First-principles data

* LiRaLaTeO6 (space group F-43m): r2SCAN meta-GGA quadrupole coupling size (O) 5.55 MHz, highest NQR line (O) 1.54 MHz
* Ga2In2P3Sb (space group Cmm2): PET-OMat-S (machine-learned potential) bulk modulus 57 GPa
* Cu2SiO4 (space group I-42d), (001) biaxial strain, ε = +1.6%: DFT (PBEsol) (remark: doubtful) lowest optical phonon at the zone centre (negative if imaginary) 78.25 cm⁻¹
* In4SeS5 (space group Pmmn): HSE06 hybrid DFT calculated band gap 1.27 eV
* RhPbTeO6 (space group P-31c): r2SCAN meta-GGA bulk modulus 95 GPa
* Ca3Ga2O6 (space group I4/mmm), +2% uniaxial strain along [100]: HSE06 hybrid DFT calculated band gap 3.27 eV
* Sn2Ga4FeSc2 (space group I4/mmm), (001) plane strained biaxially by +1.5%, remaining dimensions unchanged: r2SCAN meta-GGA (remark: doubtful) density of states within about 0.2 eV of the Fermi level 0.244 states/eV per atom
* PaNiRa2O6 (space group Fm-3m): HSE06 hybrid DFT calculated gap of one spin 5.02 eV
* RuSrTeO6 (space group P312): HSE06 hybrid DFT calculated least direct gap 2.00 eV
* BaZnGeO4 (barium zinc germanate) (space group P63): r2SCAN meta-GGA electronic permittivity 3.25
* Ag5YSr2S6 (space group C2/m), substitutional F on the S site, 4i position, fractional coordinates 0.4, 0, 0.27: r2SCAN with HSE06 band edges transition level above valence band (+1/-1) 1.34 eV, transition level below conduction band (+1/-1) 0.95 eV
* Cd2AgBa (space group Cmcm): r2SCAN meta-GGA permittivity at 633 nm (ε1) -5.5, permittivity at 633 nm (ε2) 17
* BaAl2O4 (space group P212121), (101) surface, ending in O over 2 Al, from the bulk band edges: r2SCAN meta-GGA surface ionization energy 6.91 eV
* Fe2Cs8O7 (space group P21/c): HSE06 hybrid DFT calculated band gap 3.02 eV
* Co2CuGe2 (space group Pmma): r2SCAN meta-GGA bulk modulus 175 GPa
* KErP2S7 (space group P21/c): r2SCAN meta-GGA field gradient Vzz (K) -0.49 ×10²¹ V/m², field gradient's asymmetry (K) 0.65, quadrupole coupling size (K) 0.708 MHz, highest NQR line (K) 0.378 MHz
* MnTi2S6 (space group C2/m): r2SCAN+rVV10 density 3.330 g/cm³, mean distance to the nearest neighbour 2.378 Å, lattice constant a 12.87 Å, lattice constant b 3.395 Å, lattice constant c 8.225 Å, β of the conventional cell 107.8 °
* KGeIO6 (space group P312): r2SCAN meta-GGA calculated least direct gap with spin-orbit coupling 3.58 eV
* PtPdBa4 (space group C2/c): r2SCAN+rVV10 formation energy -0.52 eV/atom
* PdY2 (space group Pnma), (010) surface, PdY2-terminated, with PdY2 beneath: r2SCAN meta-GGA tensile surface stress averaged over directions 0.4 N/m
* Ba8Al10O41B12 (space group P-1), B on the Al site, most favourable growth environment for this defect, position 2i, (x, y, z) = (0.05, 0.16, 0.01): r2SCAN with HSE06 band edges (remark: further charges may be stable) formation energy with Fermi level at valence band top (charge 0) 0.62 eV
* Ni2In3(0001)/cubic ZnS(110) Schottky contact: r2SCAN+rVV10 with HSE06 band edges (remark: this method failed a lab check: a barrier's change between two metals on one substrate) electron barrier 1.64 eV, hole barrier 1.77 eV
* GaAuHf (space group P-6m2), electron carriers: r2SCAN+SOC (remark: The undoped crystal's own electrons and holes change the coefficient by 10 μV/K or more up to 10²¹ per cm³ at 300 K, up to 10²¹ at 600 K and up to 10²¹ at 900 K, and the second set's often at heavier doping and lower temperature too. Those values hang on the overlap, and on giving electrons and holes the same relaxation time. HSE06 gives these bands no gap) Seebeck coefficient at 900 K (doping 1e+18 per cm³) -14 μV/K, Seebeck coefficient at 900 K (doping 1e+19 per cm³) -14 μV/K, Seebeck coefficient at 900 K (doping 1e+20 per cm³) -15 μV/K, Seebeck coefficient at 900 K (doping 1e+21 per cm³) -21 μV/K
* SnMg2La (space group P4/mmm): r2SCAN meta-GGA plasma frequency 4.38 eV, rms Fermi velocity 6.87 ×10⁵ m/s, resistivity times mean free path 18.1 ×10⁻¹⁶ Ω m², lowest plasma frequency 4.35 eV, highest plasma frequency 4.40 eV, resistivity times mean free path along best axis 17.7 ×10⁻¹⁶ Ω m²